Ba2 F4 I2 O2 U1 (space group I4/mmm, tetragonal) by r²SCAN -> unit-cell volume 513.9 Å³, number of formula units Z 2
PtPd3Ge2Si2 (space group P4mm) by r²SCAN -> unit-cell volume (8 atoms) 120.4 Å³
Cd1 Cu2 S4 Ti1 (space group I-42m, tetragonal) by GGA-PBEsol -> cell volume V (16 atoms) 312.0 Å³
La4 Zn1 (space group I4/mmm, tetragonal) by vdW-DF3-opt1 -> unit cell volume (Z = 2) 310.6 Å³
BaGaGeH (space group P3m1) by r²SCAN+rVV10 -> unit cell volume (Z = 1) 83.68 Å³, volume per atom 20.92 Å³
Ca3Fe2Ge3O12 (space group Ia-3d) by r²SCAN+U -> conventional cell volume 1878 Å³, number of formula units Z 8
Mo1 Se2 Te2 W1 (space group P3m1, trigonal) by PET-OMat-S+D3(BJ) (machine-learned potential) -> unit-cell volume (6 atoms) 131.7 Å³
Ca1 La4 O15 Ti4 (space group P-3c1, trigonal) by r²SCAN -> volume of the conventional unit cell (Z = 2) 581.3 Å³